Calculated properties

DFT (r2SCAN) run on tetragonal Ti3Si2 (P4/mbm, No. 127) finished: average on-site force constant of Ti = 177 N/m, average on-site force constant of Si = 195 N/m
DFT (r2SCAN) run on orthorhombic In3GeO6 (Cmc2_1, No. 36) finished: average on-site force constant of In = 188 N/m, average on-site force constant of Ge = 491 N/m, average on-site force constant of O = 167 N/m
r2SCAN+rVV10 run on tetragonal BiBa4SbO (I4mm, No. 107) finished: average on-site force constant of Ba = 58 N/m, average on-site force constant of Bi = 49 N/m, average on-site force constant of Sb = 59 N/m, average on-site force constant of O = 65 N/m
DFT (r2SCAN) run on tetragonal Ni8Fe (I4/mmm, No. 139) finished: average on-site force constant of Fe = 170 N/m, average on-site force constant of Ni = 167 N/m
DFT (r2SCAN) run on tetragonal ordered BaHf0.5Ti0.5O3 (P4mm, No. 99) finished: average on-site force constant of Ba = 115 N/m, average on-site force constant of Hf = 354 N/m, average on-site force constant of Ti = 348 N/m, average on-site force constant of O = 168 N/m
DFT (r2SCAN) run on trigonal SrGe4O9 (P321, No. 150) finished: average on-site force constant of Sr = 64 N/m, average on-site force constant of Ge = 543 N/m, average on-site force constant of O = 288 N/m
DFT (r2SCAN) run on Na5AgGe2S7 (C2/c) finished: average on-site force constant of Na = 29 N/m, average on-site force constant of Ag = 35 N/m, average on-site force constant of Ge = 268 N/m, average on-site force constant of S = 118 N/m
r2SCAN+U run on orthorhombic Mo2MgO5 (Cmcm, No. 63) finished: average on-site force constant of Mg = 147 N/m, average on-site force constant of Mo = 469 N/m, average on-site force constant of O = 220 N/m
r2SCAN+rVV10 run on SrCaSn2Te4 (P2/m) finished: average on-site force constant of Sr = 70 N/m, average on-site force constant of Ca = 53 N/m, average on-site force constant of Sn = 42 N/m, average on-site force constant of Te = 60 N/m
r2SCAN+rVV10 run on trigonal ordered MoSe0.5S1.5 (P3m1, No. 156) finished: average on-site force constant of Mo = 401 N/m, average on-site force constant of Se = 202 N/m, average on-site force constant of S = 204 N/m
DFT (r2SCAN) run on α-TiY2O5 finished: average on-site force constant of Y = 216 N/m, average on-site force constant of Ti = 496 N/m, average on-site force constant of O = 200 N/m
DFT (r2SCAN) run on AgPN2 (I-42d) finished: average on-site force constant of Ag = 71 N/m, average on-site force constant of P = 666 N/m, average on-site force constant of N = 394 N/m
DFT (r2SCAN) run on tetragonal Pb2OF2 (P4_2/nmc, No. 137) finished: average on-site force constant of Pb = 128 N/m, average on-site force constant of O = 134 N/m, average on-site force constant of F = 41 N/m
DFT (r2SCAN) run on hexagonal Ru3Mo (P6_3/mmc, No. 194) finished: average on-site force constant of Mo = 167 N/m, average on-site force constant of Ru = 209 N/m
DFT (r2SCAN) run on orthorhombic SnCuSbS4 (Imma, No. 74) finished: average on-site force constant of Cu = 52 N/m, average on-site force constant of Sn = 131 N/m, average on-site force constant of Sb = 108 N/m, average on-site force constant of S = 99 N/m
DFT (r2SCAN) run on orthorhombic AgRb2BrF8 (Immm, No. 71) finished: average on-site force constant of Rb = 33 N/m, average on-site force constant of Ag = 497 N/m, average on-site force constant of Br = 355 N/m, average on-site force constant of F = 107 N/m
DFT (r2SCAN) run on rhombohedral W2Ag3Na3O6F6 (R-3, No. 148) finished: average on-site force constant of Na = 47 N/m, average on-site force constant of Ag = 55 N/m, average on-site force constant of W = 856 N/m, average on-site force constant of O = 253 N/m, average on-site force constant of F = 112 N/m
DFT (r2SCAN) run on monoclinic HfSe2O6 (P2_1/c, No. 14) finished: average on-site force constant of Hf = 366 N/m, average on-site force constant of Se = 562 N/m, average on-site force constant of O = 244 N/m
r2SCAN+rVV10 run on telluronevskite (Bi3TeSe2) finished: average on-site force constant of Bi = 82 N/m, average on-site force constant of Te = 76 N/m, average on-site force constant of Se = 64 N/m
DFT (r2SCAN) run on trigonal MnBaP2S8 (P-3, No. 147) finished: average on-site force constant of Ba = 40 N/m, average on-site force constant of Mn = 170 N/m, average on-site force constant of P = 318 N/m, average on-site force constant of S = 134 N/m
DFT (r2SCAN) run on tetragonal Pd4Mn (I4/m, No. 87) finished: average on-site force constant of Mn = 90 N/m, average on-site force constant of Pd = 133 N/m
DFT (r2SCAN) run on ω-Hf finished: average on-site force constant of Hf = 130 N/m
r2SCAN+U run on orthorhombic CrFeCoO4 (Imma, No. 74) finished: average on-site force constant of Co = 212 N/m, average on-site force constant of Fe = 294 N/m, average on-site force constant of Cr = 347 N/m, average on-site force constant of O = 215 N/m
DFT (r2SCAN) run on tetragonal AgLaCa2F8 (I4/mmm, No. 139) finished: average on-site force constant of Ag = 62 N/m, average on-site force constant of Ca = 121 N/m, average on-site force constant of La = 231 N/m, average on-site force constant of F = 80 N/m